Formula, Symmetry, Functional, Remark, Result
B1 strontium monoselenide, -, MS2, -, volume of the unit cell (Z = 4) 245.9 Å³
AuSnBi, F-43m, rVV10, -, volume of the unit cell (Z = 4) 344.9 Å³
MgHg₁₂, "Im3̄, No. 204", r²SCAN, -, cell volume 647.7 Å³; number of formula units Z 2; volume per atom 24.91 Å³
NaAg₂Cl₃, "I4/mmm, No. 139", PET-OMat-S (machine-learned potential), -, cell volume (12 atoms) 267.6 Å³
AuCu₄Ag₂In₂, "C2/m, No. 12", r²SCAN, -, unit-cell volume 281.6 Å³; number of atoms in the cell 18; volume per atom 15.65 Å³
Co₂CrIn, "Fm3̄m, No. 225", r²SCAN, -, conventional cell volume 218.6 Å³; number of formula units Z 4
YAuAs₂, "Cmce, No. 64", r²SCAN, -, unit cell volume (Z = 8) 657.9 Å³
Sn₃TeS₃Se₂, "Cm, No. 8", rVV10, -, unit cell volume (Z = 2) 474.9 Å³
CdZn2O3, P31m, r²SCAN, -, conventional cell volume 158.1 Å³; number of formula units Z 2
TaNbB₄, "P6/mmm, No. 191", PET-OMat-S (machine-learned potential), -, cell volume V 55.69 Å³; number of formula units Z 1
Y₃FeIn₅, "P6̄2m, No. 189", MACE-MPA-0 (machine-learned potential), not the ground state, volume of the conventional unit cell 217.0 Å³; number of formula units Z 1
GeSiC, "I4₁md, No. 109", GGA-PBEsol, -, unit cell volume 167.3 Å³; number of formula units Z 4; volume per atom 13.94 Å³
In₆P₄SbAs, "Pm, No. 6", PET-MAD-S 1.6+D3(BJ) (machine-learned potential), -, conventional cell volume (12 atoms) 325.4 Å³
ScAl₂Si, "Cmcm, No. 63", PET-MAD-S 1.6 (machine-learned potential), -, conventional cell volume 272.7 Å³; number of formula units Z 4
GeBi₂S₂Te₂, "Cm, No. 8", r²SCAN, -, cell volume V 886.4 Å³; number of formula units Z 4
Sr₃Al₄Si₂, "P3̄m1, No. 164", r²SCAN, -, unit cell volume 234.2 Å³; number of formula units Z 1
PdCuInBi, "P3m1, No. 156", PET-MAD-S 1.6 (machine-learned potential), -, volume of the unit cell 81.80 Å³; number of formula units Z 1; volume per atom 20.45 Å³
RbInS₂, "I4/mcm, No. 140", r2SCAN+rVV10, -, volume of the unit cell 428.5 Å³; number of formula units Z 4
Zr₆AuIn, "Pm3̄, No. 200", r²SCAN, -, conventional cell volume (Z = 1) 172.4 Å³
PtAl, "R3̄m, No. 166", rev-vdW-DF2, -, unit-cell volume (hexagonal axes) 205.9 Å³; number of atoms in the cell 12; volume per atom 17.16 Å³
ZnHg2SSe2, Cmc21, N12, -, volume of the unit cell 615.2 Å³; number of formula units Z 4
Hf₂CrMn, "Fm3̄m, No. 225", SevenNet-l3i5 (machine-learned potential), -, unit-cell volume (Z = 4) 265.7 Å³
Ru₃Al₂B₂, "Cmmm, No. 65", r²SCAN, -, unit-cell volume (14 atoms) 155.7 Å³; volume per atom 11.12 Å³
Hg₂NiF₆, "P3̄, No. 147", r2SCAN+U+rVV10, -, cell volume V 106.4 Å³; number of atoms in the cell 9
Ga2Sn2O7, C2/c, HSE06, -, unit-cell volume (Z = 4) 598.0 Å³
Lu2GeO5, C2/c, r²SCAN, -, cell volume (Z = 8) 864.0 Å³
Nd3SbO7, Cmcm, r²SCAN, -, conventional cell volume 643.7 Å³; number of formula units Z 4; volume per atom 14.63 Å³
AlBNP, R3m, r2SCAN+D3(BJ), -, unit cell volume (hexagonal axes) 136.0 Å³; number of formula units Z 3
RuTiAl2, Fm-3m, GGA-PBEsol, -, unit-cell volume (Z = 4) 228.8 Å³
In₃PAs₂, "P6₃mc, No. 186", GFN1-xTB (tight binding), -, cell volume 330.3 Å³; number of formula units Z 2
YAlN₂, "P3m1, No. 156", LDA, -, unit cell volume (4 atoms) 55.01 Å³
Mo₄S₄SeTe₃, "Pm, No. 6", PBE+D3(BJ), -, unit-cell volume (12 atoms) 246.7 Å³